Simulation summary

At the rVV10 level, an atomically thin sheet of monoclinic Al2 Se5 [No. 12] (4 layers) shows a cleavage energy of 0.4 J/m2.
According to r2SCANh, trigonal Ge2 Te3 [No. 147] has a volume of 40 Å³/atom.
According to r2SCAN+U, cubic K₂MnF₆ has a volume of 15 Å³/atom.
According to r2SCAN+rVV10, triclinic C₆H₈N₁₀S₂Zn [No. 2] has a nearest neighbours (N–H) of 1.01 Å, a nearest neighbours (C–H) of 1.08 Å, a nearest neighbours (N–N) of 1.15 Å, a nearest neighbours (C–N) of 1.33 Å, a nearest neighbours (C–S) of 1.73 Å and a nearest neighbours (Zn–N) of 1.97 Å.
According to r2SCAN meta-GGA, hexagonal Cu2 Ge1 La2 Si1 [No. 187] has a plasma frequency of 2.10 eV, a rms Fermi velocity of 3.90 ×10⁵ m/s, a resistivity times mean free path of 49.4 ×10⁻¹⁶ Ω m², a lowest plasma frequency of 1.16 eV, a highest plasma frequency of 2.44 eV and a resistivity times mean free path along best axis of 38.8 ×10⁻¹⁶ Ω m².
According to r2SCAN meta-GGA, monoclinic Ce1 La2 Li3 S6 [No. 12] has a nearest neighbours (Li–S) of 2.76 Å, a nearest neighbours (Ce–S) of 2.85 Å and a nearest neighbours (La–S) of 2.88 Å.
According to r2SCAN and r2SCAN+rVV10, rhombohedral As1 Hg1 P1 [No. 160] has a largest Pockels coefficient of 2.53 pm/V, a largest n3r of 128 pm/V and a largest n3r over the permittivity along the field of 9.25 pm/V.
According to r2SCAN meta-GGA, LiGaGeO4 [R-3] (at 600 K) has a lattice thermal conductivity of 3.3 W/(m K), an isotopically pure lattice thermal conductivity of 3.3 W/(m K), a lattice thermal conductivity in 100 nm grains of 2.5 W/(m K), a lattice thermal diffusivity of 1.1 mm²/s, an isochoric heat capacity of 3.01 MJ/(m³ K) and a heat capacity weighted anharmonic linewidth percent of frequency of 3.3.
According to HSE06 hybrid DFT, monoclinic Ce2 La1 Li3 S6 [No. 12] has a calculated band gap of 2.7 eV.
At the r2SCAN meta-GGA level, cubic Er3 P6 Pd20 [No. 225] shows a reflectance (450 nm) of 41 %, a reflectance (550 nm) of 46 %, a reflectance (633 nm) of 51 % and a reflectance (650 nm) of 52 %.
At the r2SCAN meta-GGA level, hexagonal Co1 Ga1 Ta1 [No. 189] shows a shear modulus of 109 GPa, a Young's modulus of 279 GPa, a Poisson ratio of 0.28, a density of 12.2 g/cm³, a hydrostatic bulk modulus of 207 GPa and a universal anisotropy index of 0.22.
According to r2SCAN meta-GGA, a neutral Al vacancy (VAl) in β-GaAlO₃ (Al-rich) has a formation energy of 13.3 eV.
According to HSE06 hybrid DFT, RuIn2 [Fddd] has a calculated band gap of 0.0 eV.
At the r2SCAN+rVV10 with HSE06 band edges level, the interface between Ta (110) and baddeleyite-structured ZrO₂ (001) shows an electron barrier of 1.02 eV.
At the r2SCAN+rVV10 level, the interface between CuPd (110) and CaMoO₄ (112) shows a spacing of 1.59 Å.
According to r2SCAN+rVV10, PuSe2IBr [P-1] has an electrons per atom (filled shells, Pu 6d) of 2.3, an electrons per atom (filled shells, Pu 5f) of 5.1, a band centre from the valence band top (filled shells, Pu 5f) of -1.27 eV, an electrons per atom (filled shells, Se 4p) of 4.1, a band centre from the valence band top (filled shells, Se 4p) of -2.35 eV and an electrons per atom (filled shells, I 5p) of 5.1.
At the r2SCAN with HSE06 band edges level, a C substitutional on P (CP) in monoclinic Al2 P4 Sr3 [No. 15] (site 8f at 0.16 0.08 0.58) shows a zero phonon line (electron capture at charge 0) of 1.39 eV, a relaxation energy (electron capture at charge 0) of 0.47 eV, a mean phonon energy (electron capture at charge 0) of 35 meV, a lower bound on the Huang Rhys factor (electron capture at charge 0) of 13.4, a classical barrier to nonradiative capture (electron capture at charge 0) of 0.46 eV and an emission peak if radiative (electron capture at charge 0) of 0.93 eV.
According to r2SCAN meta-GGA, a Ga substitutional on Zn paired with a Ga substitutional on Zn (GaZn–GaZn) in wurtzite ZnO has a lowest energy found relative to the nearest pair (charge +2, 4.56 Å apart) of -0.22 eV.
According to RPBE, the (0001) surface of hexagonal FeGe [P6/mmm] has an adsorption energy of C by RPBE of 2.71 eV.
According to r2SCAN with HSE06's shift, non-crystalline Ga₉Ge₅Sb₂₇Te₅₉ (remark: a learned potential made the glass) has a refractive index at 1550 nm of 4.528.
According to r2SCAN meta-GGA, the (100) face of monoclinic H6 Nd1 Rh3 [No. 8] has a surface energy of 0.7 J/m2.
At the r2SCAN meta-GGA level, hexagonal Fe6 Ge6 Lu1 [No. 191] shows an interband ε2 (0.5 eV) of 52, an interband ε2 (0.75 eV) of 44, an interband ε2 (1 eV) of 37, an interband ε2 (1.25 eV) of 28, an interband ε2 (1.5 eV) of 27 and an interband ε2 (2 eV) of 22.
According to HSE06 hybrid DFT, the (023) face of α-PbO2-type SnO₂ [No. 60] (terminated by Sn₀.₂₅O₀.₅ (out of SnO₂), with Sn₀.₇₅O₁.₅ (out of SnO₂) and SnO₂ beneath, from the bulk band edges) has a surface ionization energy of 8.4 eV. In experiments on SnO2 (P42/mnm), the surface ionisation energy is 8.6 eV.
At the r2SCAN+rVV10 with HSE06 band edges level, a cubic ScAl₃ (111) contact on tetragonal TeO₂ (101) (remark: this method failed a lab check: a barrier's change between two metals on one substrate) shows an electron barrier of 0.41 eV and a hole barrier of 3.71 eV.
According to r2SCAN meta-GGA, tetragonal Co1 La1 Zn6 [No. 123] (remark: not the ground state) has a formation energy of -0.1 eV/atom.
At the HSE06 hybrid DFT level, monoclinic Ba1 Ge1 Mo1 O5 [No. 15] shows a calculated least direct gap of 1.23 eV.
At the r2SCAN meta-GGA level, tetragonal Cu1 Ga1 Ti6 [No. 123] shows an electrons per atom (filled shells, Ti 3d) of 3.0, a band centre from the Fermi level (filled shells, Ti 3d) of -1.23 eV, an electrons per atom (filled shells, Cu 3d) of 9.6, a band centre from the Fermi level (filled shells, Cu 3d) of -3.22 eV, an electrons per atom (filled shells, Ga 4s) of 1.2 and a band centre from the Fermi level (filled shells, Ga 4s) of -6.93 eV.
At the r2SCAN meta-GGA level, hexagonal Fe1 Ni1 Te3 [No. 188] shows a calculated band gap of 0.0 eV.
At the r2SCAN+U level, RbGaUCl6 [P-31c] shows a formation energy of -1.9 eV/atom.
According to r2SCAN meta-GGA, orthorhombic Pt3 Rh3 Sn2 [No. 47] has a mean Bader basin volume (Rh) of 15.2 Å³, a mean Bader basin volume (Pt) of 17.5 Å³ and a mean Bader basin volume (Sn) of 13.7 Å³.
According to HSE06 hybrid DFT, D019 Ti₃Al (+1.8% shear strain between [1-100] and [0001]) has a calculated band gap of 0.0 eV. When unstrained Ti3Al (P63/mmc) is measured, the band gap is 0 eV (metallic, no gap).
At the r2SCAN meta-GGA level, rhombohedral Ca3 O6 Rh1 Y1 [No. 167] (at 300 K) shows a cubic forces at classical thermal displacements percent of harmonic of 14, a four phonon percent of heat carrying phonons scattering of 12 and a tunnelling percent of conductivity of 17.